| Compound | Space group | Case | Method | Lowest optical phonon at the zone centre (negative if imaginary) [cm⁻¹] |
|---|---|---|---|---|
| Cu1 Ir1 Sn4 | P4/mmm | - | PET-OMat-S (machine-learned potential) | 61.60 |
| Si4GeSn3 | Cmm2 | +1.5% biaxial strain in the (001) plane | PBEsol | 53.40 |